crystal, space group, system, functional, remark, result
Cu2In2Se3S, C2, -, r2SCAN + spin-orbit coupling, "The undoped crystal's own electrons and holes change the coefficient by 10 μV/K or more up to 10¹⁸ per cm³ at 300 K, up to 10¹⁹ at 600 K and up to 10²⁰ at 900 K, and the second set's often at heavier doping and lower temperature too. Those values, of which some even have their sign reversed, hang on the gap, and on giving electrons and holes the same relaxation time. r2SCAN usually makes a gap too narrow. HSE06 gives these bands a gap of 0.85 eV", thermoelectric power of the undoped crystal along its lowest-resistivity direction at 300 K -186 μV/K; thermoelectric power of the undoped crystal along its lowest-resistivity direction at 600 K -105 μV/K; thermoelectric power of the undoped crystal along its lowest-resistivity direction at 900 K -82 μV/K; 300 K undoped thermopower along the axis of second-highest σ -185 μV/K; 600 K undoped thermopower along the axis of second-highest σ -104 μV/K; 900 K undoped thermopower along the axis of second-highest σ -80 μV/K
sodium tribromide, "P-1, triclinic", -, PET-OMAD-S (machine-learned potential), without LO-TO splitting, ω_max(Γ) 194 cm⁻¹
La2Pd2Ag3, "C2/m, monoclinic", -, DFT (r2SCAN), -, ρ × λ (worst axis) 33.1 ×10⁻¹⁶ Ω m²
potassium heptafluoroniobate, "P2_1/c, monoclinic", -, hybrid DFT (HSE06), -, calculated energy band gap 6.95 eV
CH3NH3InGe2Cl6, "P1, triclinic", -, hybrid DFT (HSE06), -, calculated energy band gap 3.25 eV
Cu2CdGeSe2S2, "C2, monoclinic", -, DFT (r2SCAN), -, electron Fröhlich parameter α_e 0.162; conduction-band polaron binding energy 4.3 meV; polaronic electron mass 0.090 m0; Fröhlich electron-phonon coupling parameter for holes 0.428; polaron binding energy for holes 11 meV; average ħω_LO 27 meV
Y3ONS2, C2/m, -, hybrid DFT (HSE06), -, atomic volume 19.3 Å3/atom
Sr6Au2P, "Pnnm, orthorhombic", -, hybrid DFT (HSE06), -, calculated energy band gap 0.00 eV
ScMn3Ge2, P63/mmc, -, DFT (r2SCAN), -, Sc atomic magnetic moment μ(Sc) -0.10 μB; Ge atomic magnetic moment μ(Ge) -0.08 μB
Tb4N2Se3, C2/m, at 600 K, DFT (r2SCAN), -, cubic-to-harmonic force ratio in percent at classical thermal displacements 21; 4ph percentage of the scattering rate of heat-carrying modes 18; percentage of κ_lat carried by phonon coherences 6
Nb0.35Ti0.35Ta0.3O2.325 glass, -, -, r2SCAN+rVV10, a learned potential made the glass, volumetric mass density 5.28 g/cc
strontium orthosilicate, "Fddd, orthorhombic", "(001)-oriented surface, 16.1 Å film", PBEsol+D3(BJ), doubtful: it includes the strain energy of another functional's geometry, γ_surf 1.01 J m-2
Rb2LiRhBr6, "P-3m1, trigonal", -, DFT (r2SCAN), -, atomic volume 30.3 Å3/atom
BaSrSc2S6, "Cm, monoclinic", -, MACE-MPA-0+D3(BJ) (machine-learned potential), -, bulk elastic modulus 44 GPa
Au2Al2SeTe3, "P3m1, trigonal", -, hybrid DFT (HSE06), -, calculated energy band gap 0.00 eV
AcCdPO, P4/nmm, -, hybrid DFT (HSE06), -, calculated energy band gap 2.00 eV
Na2BeGeAs2, "P3m1, trigonal", -, DFT (r2SCAN), -, energy separation ΔE to the next valence band 0.00 eV
LuSi2NbO8, "I-4m2, tetragonal", -, DFT (r2SCAN), -, formation energy per atom -3.16 eV per atom
Ba3B2Sn3O12, "P-62m, hexagonal", -, DFT (PBEsol), -, formation energy per atom -2.35 eV per atom
Ni2Rh4GaAl, "P4/mmm, tetragonal", -, DFT (r2SCAN), -, magnetization 0.46 T; spin polarization at the Fermi level -82 %
Zr2N, P42/mnm, (111) surface, DFT (r2SCAN), -, E_vac − E_F 3.87 eV
SrCa2B18, "P4/mmm, tetragonal", -, DFT (r2SCAN), -, boron 2p occupation number per atom 2.5; occupied B 2p band centre relative to E_F -4.53 eV
BaMn2FeSi2O9, "C2, monoclinic", -, r2SCAN+U, -, band gap pressure coefficient -14.1 meV/GPa; calculated dE_g/d ln V 1.47 eV; calculated slope of the minimum direct gap vs. ln(V/V_0) 1.39 eV; d ln M/d ln V 0.05; bulk modulus 105 GPa
BaSi2O5(100) [Pnma]/MgAl2C2(0001) [P-3m1] stack, -, -, r2SCAN+rVV10, -, work of separation W_sep 0.365 J m-2; minimum interfacial distance 1.93 Å; interfacial dipole -3.18 eV
La6C2O3N, "C2/m, monoclinic", -, DFT (r2SCAN), -, lanthanum 5d density of states at the Fermi energy per eV per lanthanum atom 0.27; lanthanum 4f density of states at the Fermi energy per eV per lanthanum atom 0.031; carbon 2p density of states at the Fermi energy per eV per carbon atom 0.077; oxygen 2p density of states at the Fermi energy per eV per oxygen atom 0.025; nitrogen 2p density of states at the Fermi energy per eV per nitrogen atom 0.028
C5H5AgN2O2, "P2_1/c, monoclinic", -, r2SCAN+rVV10, -, convex hull distance ΔE_hull 234 meV atom⁻¹; energy of cohesion 4.84 eV per atom; crystal density 2.74 g/cc
NaCo2F6, "C2/m, monoclinic", -, r2SCAN+U shifted to the HSE06 gap, -, "refractive index at 589 nm for light polarized along b 1.18; n (λ = 589 nm, E at 16° to c) 1.53; refractive index at 589 nm in a direction 16° from the a axis 1.61"
SrRh2Sb2, C2/m, -, DFT (r2SCAN), -, plasma energy 3.74 eV; rms band velocity at the Fermi level 5.77 ×10⁵ m/s; interconnect figure of merit ρλ 21.3 ×10⁻¹⁶ Ω m²; minimum unscreened plasma frequency 3.21 eV; largest intraband plasma frequency 4.11 eV; product of resistivity and electron mean free path along the most favourable axis 19.0 ×10⁻¹⁶ Ω m²
Ag2IrBr6, "P-31m, trigonal", -, r2SCAN+rVV10, -, formation energy per atom -0.37 eV per atom
chalcopyrite copper aluminum ditelluride, -, -, r2SCAN + spin-orbit coupling, -, carrier concentration n = p in the undoped material at 900 K 6.5e+15 cm⁻³
rhombohedral lanthanum gallate, "R-3c, rhombohedral", point defect Ni_Ga, r2SCAN with HSE06 band edges, further charges may be stable, (-1/-3) thermodynamic transition level above the valence band edge 5.24 eV; (-1/-3) thermodynamic transition level below the conduction band edge 0.23 eV
Y5Ir2Pb, I4/mcm, -, DFT (r2SCAN), -, ρ × λ (worst axis) 28.2 ×10⁻¹⁶ Ω m²; spin polarization of the current -18 %